First-principles data

crystal  space group  system  functional  remark  result
MgAlF₆  Fm3̄m  -  r²SCAN  -  formation energy -3.3 eV/atom
potassium triniobate  Cmcm  Cl_O, site 8f at 0 0.43 0.56  HSE  further charges may be stable  transition level above valence band (+1/0) 3.67 eV; transition level below conduction band (+1/0) 0.45 eV
CdZnSe₂  P4̄m2  -  HSE06+SOC  -  undoped Seebeck coefficient with scattering by density of states (900 K) -962 μV/K
ScRhIrGa  Pmmm  -  r²SCAN  -  elastic constant (C11) 244 GPa; elastic constant (C12) 161 GPa; elastic constant (C13) 165 GPa; elastic constant (C22) 281 GPa; elastic constant (C23) 144 GPa; elastic constant (C33) 279 GPa
Na₃YbAt₆  C2  -  r2SCAN+rVV10  -  sizes of spin moments (with spin-orbit coupling, Yb) 0.38 μB
BaPdPtSb₂  I4/mmm  -  r²SCAN  -  root mean square Fermi speed 0.61 ×10⁶ m/s; coupling weighted logarithmic mean phonon energy 9.9 meV; coupling weighted root mean square phonon energy 12 meV; lambda times mean square phonon energy 65 meV²; phonon energy below which half of lambda lies 9.6 meV; highest phonon energy 24 meV
Cu₂HgSnTe₃S  Cm  holes  r2SCAN+SOC  The undoped crystal's own electrons and holes change the coefficient by 10 μV/K or more up to 10²⁰ per cm³ at 300 K, up to 10²⁰ at 600 K and up to 10²⁰ at 900 K, and the second set's often at heavier doping and lower temperature too. Those values, of which some even have their sign reversed, hang on the overlap, and on giving electrons and holes the same relaxation time. r2SCAN can close a real gap. HSE06 gives these bands a gap of 0.25 eV  Seebeck coefficient at 900 K (doping 1e+18 per cm³) -22 μV/K; Seebeck coefficient at 900 K (doping 1e+19 per cm³) -14 μV/K; Seebeck coefficient at 900 K (doping 1e+20 per cm³) 60 μV/K; Seebeck coefficient at 900 K (doping 1e+21 per cm³) 117 μV/K
Sc₂NiP₂  P6₃/mmc  -  r²SCAN  -  wavelength (dip in reflectance) 430 nm; reflectance (dip in reflectance) 37 %